{"compound": "Mg3GePo4", "space_group": "Pm-3m", "system": "(310) surface", "method": "DFT-r2SCAN", "surface energy σ [J/m²]": 0.3}
{"compound": "Ca4Ru2O9", "space_group": "P21/c", "method": "DFT-r2SCAN", "mh* (∥ c) [m_e]": 3.5, "mh* (∥ b) [m_e]": 4.2, "mh* along a [m_e]": 32}
{"compound": "Ba2Au2Sb", "space_group": "C2/m", "method": "r2SCAN+rVV10", "Sb 5p PDOS per atom integrated over occupied states": 4.5, "normalized first moment of the occupied Sb 5p projected density of states about EF [eV]": -2.18}
{"compound": "Cs2Rb2OI2", "space_group": "I4/mmm", "method": "r2SCAN+rVV10", "I 5p PDOS per atom integrated over occupied states": 5.7, "mean energy of the filled iodine 5p states measured from the valence band edge [eV]": -3.36}
{"compound": "ordered Rb0.5Na0.5ZnP", "space_group": "P-3m1", "system": "phosphorus vacancy (V_{P}), under the most favorable growth conditions for the defect", "method": "r2SCAN with HSE06 band edges", "remark": "further charges may be stable", "formation energy (charge +3, Fermi level at VBM) [eV]": 1.31, "formation energy (charge +2, Fermi level at VBM) [eV]": 1.30, "formation energy (charge +1, Fermi level at VBM) [eV]": 1.59, "formation energy (charge 0, Fermi level at VBM) [eV]": 2.80, "formation energy (charge -1, Fermi level at VBM) [eV]": 3.92, "formation energy (charge -2, Fermi level at VBM) [eV]": 5.13}
{"compound": "TiPd3Si8", "space_group": "Pm-3m", "system": "lattice parameters set to NiPd3Si8 values", "method": "SevenNet-0 (machine-learned potential)", "lowest optical-branch frequency at the BZ center (negative for an imaginary mode) [cm⁻¹]": -79.69}
{"compound": "V4Mo", "space_group": "R-3m", "method": "r2SCAN-L", "electronic DOS in a window of about ±0.2 eV centered on the Fermi energy [states/eV per atom]": 1.423}
{"compound": "LaNi2Zn2", "space_group": "I4/mmm", "method": "DFT-r2SCAN", "formation energy per atom [eV/atom]": -0.3}